compound & symmetry & method & result \\
\hline
CsInSb & C2/m & r²SCAN+rVV10 & quadrupole coupling size (In) 72.9 MHz; highest NQR line (In) 11.1 MHz; field gradient Vzz (Sb) -12.8 ×10²¹ V/m²; field gradient's asymmetry (Sb) 0.02; quadrupole coupling size (Sb) 169 MHz; highest NQR line (Sb) 50.6 MHz \\
NiV₂Se₄ & P3̄m1, no. 164 & r²SCAN+rVV10 & quadrupole coupling size (V) 5.70 MHz; highest NQR line (V) 1.22 MHz \\
BaPdAl₉ & P6₃/mmc, no. 194 & r2SCAN & quadrupole coupling size (Pd) 7.39 MHz; highest NQR line (Pd) 2.22 MHz \\
calcium sulfite & P2₁/m, no. 11 & r2SCAN & quadrupole coupling size (S) 34.9 MHz; highest NQR line (S) 17.4 MHz \\
CaPtZnSi2 & I-4m2 & r2SCAN & quadrupole coupling size (Zn) 4.11 MHz; highest NQR line (Zn) 1.23 MHz \\
Mg₂NbRh₂ & Cmmm, no. 65 & r2SCAN & quadrupole coupling size (Nb) 7.14 MHz; highest NQR line (Nb) 1.18 MHz; field gradient Vzz (Rh) 0.88 ×10²¹ V/m²; field gradient's asymmetry (Rh) 0.50 \\
Sn₆AsSe₃S₂ & C2/m, no. 12 & r²SCAN+rVV10 & quadrupole coupling size (S) 1.25 MHz; highest NQR line (S) 0.649 MHz \\
La₃Ni₃Sb₄ & I4̄3d, no. 220 & r2SCAN & quadrupole coupling size (Ni) 1.67 MHz; highest NQR line (Ni) 0.837 MHz; field gradient Vzz (Sb) -6.45 ×10²¹ V/m²; field gradient's asymmetry (Sb) 0.00; quadrupole coupling size (Sb) 84.7 MHz; highest NQR line (Sb) 25.4 MHz \\
Co2PdPt6 & C2/m & r2SCAN & quadrupole coupling size (Pd) 49.6 MHz; highest NQR line (Pd) 14.2 MHz \\
Nb₂PtZn & Pmmm, no. 47 & r2SCAN & quadrupole coupling size (Zn) 13.0 MHz; highest NQR line (Zn) 3.81 MHz \\
Zr₂Ni₂In & P4₂/mnm, no. 136 & r2SCAN & quadrupole coupling size (In) 212 MHz; highest NQR line (In) 35.3 MHz \\
Sr₂CaPt₄Sb₃ & P4̄m2, no. 115 & r2SCAN & quadrupole coupling size (Ca) 2.76 MHz; highest NQR line (Ca) 0.591 MHz \\
Cs2HfSeS2 & Cmcm & r²SCAN+rVV10 & quadrupole coupling size (Hf) 1201 MHz; highest NQR line (Hf) 254 MHz; field gradient Vzz (Se) -2.26 ×10²¹ V/m²; field gradient's asymmetry (Se) 0.44; field gradient Vzz (S) 0.28 ×10²¹ V/m²; field gradient's asymmetry (S) 0.04 \\
GdRhIn & P-62m & r2SCAN & quadrupole coupling size (In) 45.1 MHz; highest NQR line (In) 6.99 MHz \\
Sr₂MgIr₃As₄ & P4̄m2, no. 115 & r2SCAN & quadrupole coupling size (Mg) 1.50 MHz; highest NQR line (Mg) 0.450 MHz \\
CuMg₁₄VO₁₆ & Pmmm, no. 47 & r²SCAN+U & quadrupole coupling size (V) 7.07 MHz; highest NQR line (V) 1.48 MHz \\